DFT results

With r²SCAN, we obtain for Ta<sub>2</sub>NbPt<sub>3</sub> in Pmma a mean Bader charge on tantalum atoms of 1.17 e, a mean Bader charge on niobium atoms of 1.21 e and a mean Bader charge on platinum atoms of -1.18 e.

Calculations on amorphous Si88Mg12 oxynitride with 59% N with r²SCAN+rVV10 (remark: a learned potential made the glass) yield a density ρ of 2.89 g/cm3.

With r²SCAN+rVV10, we obtain for Tl<sub>4</sub>MgU<sub>3</sub>Te<sub>8</sub> in R-3m a mean Bader charge on thallium atoms of 0.48 e, a mean Bader charge on magnesium atoms of 1.64 e, a mean Bader charge on uranium atoms of 1.70 e and a mean Bader charge on tellurium atoms of -1.08 e.

With r²SCAN, we obtain for Ag<sub>2</sub>CmO<sub>4</sub> in C2/c an electron effective mass of 1.40 mₑ.

Calculations on RbAgTe in P6<sub>3</sub>/mmc (at T = 300 K) with r²SCAN+rVV10 yield an ω at 50% κ<sub>ph</sub> accumulation (100 nm grains) of 40 cm^-1 and an ω at 90% κ<sub>ph</sub> accumulation (100 nm grains) of 73 cm^-1.

With r²SCAN, we obtain for Mg<sub>2</sub>PdAgAu<sub>4</sub> in P4/mmm a R(450 nm) of 60 %, a R(550 nm) of 60 %, a R(633 nm) of 71 % and a R(650 nm) of 74 %.

Calculations on AgTi<sub>4</sub>S<sub>8</sub> in F-43m with r²SCAN yield a bare intraband plasma frequency ħω_p of 1.74 eV, a lowest plasmon energy ħω_pl of 19.70 eV, an α<sub>s</sub> (opaque sample) of 66 %, a T<sub>vis</sub> of a 10 nm film of 45 % and an average interband ε₂ between 800 and 2500 nm of 7.2.

With r²SCAN, we obtain for a (102)-oriented surface of Zn<sub>3</sub>MnSe<sub>4</sub> in I-42m (terminated by Zn<sub>3</sub>MnSe<sub>4</sub> over Zn<sub>3</sub>MnSe<sub>4</sub>) an isotropic part of the surface stress tensor (positive for tension) of 0.2 N/m.

Calculations on a dilute Co impurity in IrO<sub>2</sub> in P4<sub>2</sub>/mnm with r²SCAN (remark: it replaces Ir; with a chemical potential of -0.65 eV for the replaced atom) yield a solution energy referenced to the solute's elemental chemical potential of -1.31 eV.

Calculations on Sr6CaSn(BO3)6 in R-3 (at 600 K) with r²SCAN yield a lattice thermal conductivity κ<sub>L</sub> of an individual 100 nm crystallite along the a axis of 0.96 W/mK, a b-axis κ<sub>ph</sub> within one 100 nm crystallite of 0.96 W/mK and a c-axis κ<sub>ph</sub> within one 100 nm crystallite of 1.2 W/mK.

Calculations on Sr<sub>2</sub>CaP<sub>4</sub> in Fdd2 with r²SCAN+rVV10 yield an E_above_hull of 14 meV/atom, a cohesive energy of 4.05 eV/atom and a density ρ of 3.27 g/cm3.

Calculations on Ba<sub>3</sub>Zn<sub>5</sub>In<sub>2</sub>O<sub>11</sub> in F-43m with r²SCAN yield an elastic stiffness constant C<sub>11</sub> of 157 GPa, an elastic stiffness constant C<sub>12</sub> of 90.4 GPa and an elastic stiffness constant C<sub>44</sub> of 59.4 GPa.

Calculations on Cs<sub>2</sub>Sc<sub>7</sub>CCl<sub>18</sub> in R-3 with r²SCAN+rVV10 yield an electronic DOS at the Fermi energy of 0.40 per eV per atom.

With r²SCAN+rVV10, we obtain for a film of TaTe<sub>2</sub>(20-1) on Cu(110), lattice match 2 an ideal work of separation of 1.31 J m⁻², a shortest interatomic distance across the interface of 2.51 Å and a CPD of 0.383 eV.

Calculations on TiSn3S7Te in P3m1 with LDA yield a DOS within ~0.4 eV of E<sub>F</sub> of 0.260 states/eV per atom.

With r²SCAN, we obtain for Ga<sub>4</sub>TiO<sub>8</sub> in C2/m an elastic stiffness constant C<sub>44</sub> of 66.8 GPa, an elastic stiffness constant C<sub>55</sub> of 66.8 GPa, an elastic stiffness constant C<sub>66</sub> of 96.9 GPa, an elastic stiffness constant C<sub>15</sub> of -26.2 GPa, an elastic stiffness constant C<sub>25</sub> of -16.7 GPa and an elastic stiffness constant C<sub>35</sub> of -15.0 GPa.

Calculations on Mn5B6 in Cmmm with r²SCAN+rVV10 yield an E<sub>form</sub> of -0.4 eV/atom.

With r²SCAN+rVV10, we obtain for BaRhBiAs in P4/nmm a (ρλ)_max (worst transport axis) of 115 ×10⁻¹⁶ Ω m² and a spin polarisation of the current of 0.0 %.

With r²SCAN+rVV10, we obtain for Ba<sub>4</sub>Pt<sub>2</sub>Br in R-3m a calculated energy gap of 0.0 eV.

With r²SCAN with HSE06 band edges, we obtain for substitutional Se on the P site (Se<sub>P</sub>) in BaAu<sub>2</sub>P<sub>4</sub> in Fddd (remark: further charges may be stable) a N<sub>unpaired</sub> (q = +1) of 0.00 and a N<sub>unpaired</sub> (q = 0) of 1.

With r²SCAN+rVV10, we obtain for Sc<sub>3</sub>AsTe<sub>3</sub> in P2<sub>1</sub>/m a mean Sc on-site force constant of 101 N/m, a mean As on-site force constant of 120 N/m and a mean Te on-site force constant of 94 N/m.

With HSE06, we obtain for PbZrS<sub>3</sub> in Pnma a high-frequency dielectric constant of 7.43, a real part of the refractive index of 2.73, a Δn of 0.261, a sub-bandgap reflectance of 0.215 and an electronic polarizability α<sub>e</sub> of 20.0 Å³ per formula unit.

Calculations on Ti<sub>2</sub>Cu<sub>3</sub> in I4/mmm with r²SCAN yield an electronic DOS at the Fermi energy of 0.53 per eV per atom.

With r²SCAN, we obtain for Ca<sub>2</sub>TiRh<sub>4</sub>As<sub>3</sub> in P-4m2 an electric field gradient V<sub>zz</sub> at Ca of -0.67 ×10²¹ V/m², a Ca-site field-gradient asymmetry parameter of 0.39, a modulus of the calcium nuclear quadrupole coupling e²Qq/h of 0.664 MHz, a maximum calcium nuclear quadrupole resonance (NQR) frequency of 0.140 MHz, an electric field gradient V<sub>zz</sub> at Ti of 0.71 ×10²¹ V/m² and a Ti-site field-gradient asymmetry parameter of 0.00.

With r²SCAN, we obtain for Ba<sub>2</sub>Ag<sub>4</sub>Zn<sub>3</sub>Ga in P-4m2 a d<sub>NN</sub>(Ag–Zn) of 2.67 Å, a d<sub>NN</sub>(Ag–Ga) of 2.69 Å and a d<sub>NN</sub>(Ba–Ag) of 3.50 Å.

Calculations on a film of Ir<sub>4</sub>Si<sub>5</sub>(001) on Sb<sub>2</sub>S<sub>3</sub>(100) with r²SCAN+rVV10 (remark: this method failed a lab check: work of separation) yield an ideal work of separation of 1.02 J m⁻².

With r²SCAN, we obtain for IrCu8 in I4/mmm (remark: metallic, and in good metals electrons carry most of the heat) a Pugh's ratio B/G of 3.15, a longitudinal sound velocity of 4.86 km s⁻¹, a S-wave velocity V<sub>S</sub> of 2.29 km s⁻¹, an average sound velocity of 2.58 km s⁻¹, a θ<sub>Debye</sub> of 337 K and a minimum phonon thermal conductivity of 1.0 W/mK.

With HSEsol, we obtain for orthorhombic GeSe (remark: of the electrons alone, at long wavelengths) a real part of the refractive index of 3.76 and a Δn of 0.184. When it is measured, the refractive index is 4.25 (at 589 nm).

Calculations on Sr<sub>3</sub>ZnPtO<sub>6</sub> in R-3c with GW (G0W0@r²SCAN) yield a calculated energy gap of 4.7 eV.

With r²SCAN, we obtain for GdHoO<sub>2</sub>Se in P3m1 (remark: 4f levels left out) an E_above_hull of 4 meV/atom, a density ρ of 8.24 g/cm3 and a net magnetic moment excluding Ho 4f moments of 0.00 μB per formula unit.

With r²SCAN, we obtain for a (001)-oriented surface of MgCdZn<sub>2</sub>O<sub>4</sub> in I-42m (terminated by half a layer of Zn over 2 O, from the bulk band edges) an E<sub>vac</sub> − E<sub>VBM</sub> of 5.8 eV.

Calculations on NbNiAs in P-62m with PBEsol yield a lowest q = 0 optical phonon frequency ν<sub>opt</sub> (minus sign if imaginary) of 118.3 cm^-1.